Computed values

According to DFT-LDA, tetragonal ScAlO3 in I4/mcm has a unit cell volume of 181.0 Å³ and a number of formula units Z of 4.
At the PET-OMat-S+D3(BJ) (machine-learned potential) level, monoclinic CsLiH4SO5 in Cm shows a unit cell volume (24 atoms) of 300.2 Å³ and a volume per atom of 12.51 Å³.
According to DFT (PBEsol), tetragonal Lu2LaAlO6 in I4/m has a unit cell volume of 257.5 Å³ and a number of formula units Z of 2.
At the r2SCAN meta-GGA level, hexagonal NaAcS2 in P63/mmc shows a unit cell volume of 227.0 Å³ and a number of formula units Z of 2.
According to r²SCAN0, trigonal MgBeZn2Te4 in P3m1 has a unit cell volume (8 atoms) of 224.1 Å³.
According to vdW-DF3-opt2, monoclinic TaCl3 in C2/m has a unit cell volume (16 atoms) of 363.4 Å³.
According to r2SCAN meta-GGA, Yb4SiSe3 in Pmmm has a unit cell volume of 197.8 Å³ and a number of atoms in the cell of 8.
According to r2SCAN meta-GGA, tetragonal V5FeRu2 in I4/mmm has a unit cell volume (16 atoms) of 207.7 Å³.
At the HSE06 hybrid DFT level, Mg2MnWO6 in R3 shows a unit cell volume (hexagonal axes, 30 atoms) of 325.8 Å³.
According to WC, elpasolite Rb2KScF6 has a unit cell volume of 733.6 Å³, a number of atoms in the cell of 40 and a volume per atom of 18.34 Å³.
According to PBE+U, monoclinic Cs4MnCo3F12 in C2/m has a unit cell volume (Z = 2) of 691.2 Å³ and a volume per atom of 17.28 Å³.
According to r²SCAN+rVV10, rock-salt SnTe in Fm-3m has a unit cell volume of 253.5 Å³ and a number of atoms in the cell of 8.
At the r²SCAN+rVV10 level, monoclinic Sc3SbS6 in C2/m shows a unit cell volume (20 atoms) of 448.8 Å³.
According to r²SCAN+D3(BJ), BTe in Fmm2 has a unit cell volume of 337.1 Å³ and a number of atoms in the cell of 16.
At the PET-OMAD-S (machine-learned potential) level, orthorhombic ordered SrAgP0.5Sb0.5 in Amm2 shows a unit cell volume of 301.4 Å³ and a number of atoms in the cell of 12.
According to r2SCAN meta-GGA, rhombohedral Ag3AuS2 in R-3m has a unit cell volume (hexagonal axes, Z = 3) of 456.6 Å³.
At the PET-OMat-S (machine-learned potential) level, trigonal Ba2SeH2 in P-3m1 shows a unit cell volume of 139.1 Å³, a number of atoms in the cell of 5 and a volume per atom of 27.82 Å³.
According to PET-OMat-S+D3(BJ) (machine-learned potential), orthorhombic Cd3ZnSe2S2 in Pmm2 has a unit cell volume of 202.4 Å³ and a number of formula units Z of 1.
At the MACE-MPA-0 (machine-learned potential) level, orthorhombic SrPtAgGe2 in F222 shows a unit cell volume (Z = 4) of 421.0 Å³.
At the DFT (PBE) level, hexagonal GaN shows a unit cell volume of 47.06 Å³ and a number of formula units Z of 2.
At the DFT-LDA level, 1T-TiS2 in P-3m1 shows a unit cell volume of 51.63 Å³ and a number of atoms in the cell of 3.
At the DFT (PBE) level, Bi2SnO2F4 in Cmcm shows a unit cell volume (36 atoms) of 610.6 Å³ and a volume per atom of 16.96 Å³.
At the r2SCAN meta-GGA level, cubic NaAu in Fm-3m shows a unit cell volume (Z = 4) of 205.9 Å³ and a volume per atom of 25.74 Å³.
At the r2SCAN meta-GGA level, monoclinic Cr2Al9 in P21/c shows a unit cell volume of 334.1 Å³, a number of formula units Z of 2 and a volume per atom of 15.19 Å³.
At the r2SCAN meta-GGA level, tetragonal RhNiCu2 in I-4m2 shows a unit cell volume of 95.47 Å³ and a number of atoms in the cell of 8.
According to DFT (PBEsol), tetragonal GaVO4 in I-4 has a unit cell volume of 244.7 Å³ and a number of atoms in the cell of 12.
According to PET-OMat-S (machine-learned potential), Mn2GaBi3 in P-4m2 has a unit cell volume of 136.9 Å³ and a number of formula units Z of 1.
According to r2SCAN meta-GGA, V2Cr3Ge in P63/mmc has a unit cell volume (12 atoms) of 151.8 Å³.
According to GFN1-xTB (tight binding), In3GaN3As in Amm2 has a unit cell volume (Z = 2) of 289.7 Å³ and a volume per atom of 18.11 Å³.
According to MACE-MPA-0 (machine-learned potential), Nb4Rh4Sn3Sb in P-43m has a unit cell volume (12 atoms) of 239.2 Å³ and a volume per atom of 19.94 Å³.
According to DFT (PBEsol), ZrNbCAs in P3m1 has a unit cell volume of 238.5 Å³ and a number of atoms in the cell of 16.
According to MACE-MPA-0 (machine-learned potential), Ta3PdIr2 in P4/mmm has a unit cell volume (6 atoms) of 97.75 Å³.